Formula  Symmetry  Functional  Result
Ti2Ba14Cs2O17  P4/nmm  r2SCAN+rVV10  cell volume V (Z = 2) 1817 Å³
RhLuNaH6  F-43m  r²SCAN  cell volume V (36 atoms) 326.9 Å³
spinel ZnGa2O4  Fd-3m  r2SCAN0  cell volume V (Z = 8) 565.6 Å³
LiRb2SbCl6  Fm-3m  PBEsol  cell volume V 1089 Å³; number of formula units Z 4